Computed values

Q: What does r2SCAN give for In5P4As [I-4]?
A: The lowest q = 0 optical phonon frequency ν_opt (minus sign if imaginary) is 71.09 cm^-1, the average κ_L at 300 K is 42.95 W m⁻¹ K⁻¹, the phonon thermal conductivity perpendicular to the c-axis at 300 K is 43.45 W m⁻¹ K⁻¹, the c-axis lattice thermal conductivity at 300 K is 41.94 W m⁻¹ K⁻¹ and the average κ_L at 300 K (isotopically pure) is 43.15 W m⁻¹ K⁻¹.

Q: What does r2SCAN give for Al3Cu2 [I4/mmm] (P = 4 GPa)?
A: The lowest q = 0 optical phonon frequency ν_opt (minus sign if imaginary) is 116.9 cm^-1.

Q: What does PBEsol give for In4GaP4As [I-4m2] (at 1 GPa)?
A: The lowest q = 0 optical phonon frequency ν_opt (minus sign if imaginary) is 44.67 cm^-1.

Task: estimate the PET-MAD-S 1.6+D3(BJ) (machine-learned potential) result for BaYTe2F [P4/mmm].
Answer: lowest q = 0 optical phonon frequency ν_opt (minus sign if imaginary) 40.54 cm^-1, average κ_L at 300 K 4.238 W m⁻¹ K⁻¹, phonon thermal conductivity perpendicular to the c-axis at 300 K 3.017 W m⁻¹ K⁻¹, c-axis lattice thermal conductivity at 300 K 6.680 W m⁻¹ K⁻¹ and average κ_L at 300 K (isotopically pure) 4.260 W m⁻¹ K⁻¹

Task: estimate the MACE-MPA-0 (machine-learned potential) result for RuCoPbO6 [P312] (P = 4 GPa).
Answer: lowest q = 0 optical phonon frequency ν_opt (minus sign if imaginary) 68.41 cm^-1

Q: What does vdW-DF-cx give for SnSe2 [R-3m]?
A: The lowest q = 0 optical phonon frequency ν_opt (minus sign if imaginary) is 103.4 cm^-1.

Q: What does r2SCAN give for Ag2ZnHfTe4 [I-42m]?
A: The lowest q = 0 optical phonon frequency ν_opt (minus sign if imaginary) is 33.05 cm^-1.

Q: What does PET-OMAD-S (machine-learned potential) give for Cd4SSe2Te [R3m]?
A: The lowest q = 0 optical phonon frequency ν_opt (minus sign if imaginary) is 44.32 cm^-1.

Task: estimate the SOGGA result for K2RbPS4 [I-42m].
Answer: lowest q = 0 optical phonon frequency ν_opt (minus sign if imaginary) 34.79 cm^-1, ⟨ε_∞⟩ 3.331, zero-frequency electronic refractive index (directional average) 1.825 and optical birefringence (extraordinary minus ordinary) -0.009

Task: estimate the vdW-DF-cx result for L10 FePt.
Answer: lowest q = 0 optical phonon frequency ν_opt (minus sign if imaginary) 163.3 cm^-1

Task: estimate the PET-OMat-S (machine-learned potential) result for Cd3Hg2S5 [I-4m2].
Answer: lowest q = 0 optical phonon frequency ν_opt (minus sign if imaginary) 26.80 cm^-1

Q: What does r2SCAN give for V5Al [Cmmm] (at 10 GPa)?
A: The lowest q = 0 optical phonon frequency ν_opt (minus sign if imaginary) is 158.9 cm^-1.

Q: What does r2SCAN give for MnTa2O6 [C2/m] (in the MnV2O6 lattice)?
A: The lowest q = 0 optical phonon frequency ν_opt (minus sign if imaginary) is 99.17 cm^-1.

Q: What does r2SCAN give for In6WO12 [R-3] ((0001) plane strained biaxially by +3%, remaining dimensions unchanged)?
A: The lowest q = 0 optical phonon frequency ν_opt (minus sign if imaginary) is 58.09 cm^-1, the ⟨ε_∞⟩ is 4.974, the zero-frequency electronic refractive index (directional average) is 2.230 and the optical birefringence (extraordinary minus ordinary) is -0.046.

Task: estimate the PET-MAD-S 1.6+D3(BJ) (machine-learned potential) result for RbMg4Sb3 [R-3m].
Answer: lowest q = 0 optical phonon frequency ν_opt (minus sign if imaginary) 53.85 cm^-1, average κ_L at 300 K 2.903 W m⁻¹ K⁻¹, phonon thermal conductivity perpendicular to the c-axis at 300 K 3.254 W m⁻¹ K⁻¹, c-axis lattice thermal conductivity at 300 K 2.200 W m⁻¹ K⁻¹ and average κ_L at 300 K (isotopically pure) 2.927 W m⁻¹ K⁻¹

Task: estimate the PET-MAD-S 1.6 (machine-learned potential) result for Sc2GeS [R-3m].
Answer: lowest q = 0 optical phonon frequency ν_opt (minus sign if imaginary) 190.7 cm^-1

Q: What does r2SCAN give for SrMgAg2 [R-3m]?
A: The lowest q = 0 optical phonon frequency ν_opt (minus sign if imaginary) is 81.09 cm^-1, the phonon resistivity ρ_ph perpendicular to c at T = 300 K is 6.854 micro-ohm cm, the e-ph resistivity at 300 K (I ∥ c) is 20.14 micro-ohm cm, the electron-phonon coupling constant λ is 0.280 and the mean free path l_e of conduction electrons at 300 K is 15.52 nm.

Task: estimate the PET-OMat-S (machine-learned potential) result for Ta2WN3 [P-62c] (on the lattice of Ta2NbN3).
Answer: lowest q = 0 optical phonon frequency ν_opt (minus sign if imaginary) 131.3 cm^-1

Task: estimate the PET-OMat-S (machine-learned potential) result for Hg2SeTe [R3m] (+3% biaxial strain in the (11-20) plane).
Answer: lowest q = 0 optical phonon frequency ν_opt (minus sign if imaginary) 18.20 cm^-1

Q: What does PET-MAD-S 1.6 (machine-learned potential) give for BaSrZn2SiGa [P3m1]?
A: The lowest q = 0 optical phonon frequency ν_opt (minus sign if imaginary) is 67.18 cm^-1.

Q: What does LDA give for RbCu3Se2 [P-3m1] (remark: doubtful: it relaxed to a cell whose proportions differ from the given one's by over 8%)?
A: The lowest q = 0 optical phonon frequency ν_opt (minus sign if imaginary) is 68.18 cm^-1.

Q: What does PET-OMat-S (machine-learned potential) give for CsLiZnF6 [P312] (+3% shear deformation between [11-20] and [1-100])?
A: The lowest q = 0 optical phonon frequency ν_opt (minus sign if imaginary) is 39.85 cm^-1.

Task: estimate the r2SCAN result for Fe2Pt [Cmmm] (in the Fe2Co lattice) (remark: doubtful).
Answer: lowest q = 0 optical phonon frequency ν_opt (minus sign if imaginary) 72.34 cm^-1

Task: estimate the PET-MAD-S 1.6 (machine-learned potential) result for Ti3Pd5 [P4/mmm] (+0.8% biaxial strain in the (110) plane).
Answer: lowest q = 0 optical phonon frequency ν_opt (minus sign if imaginary) 59.41 cm^-1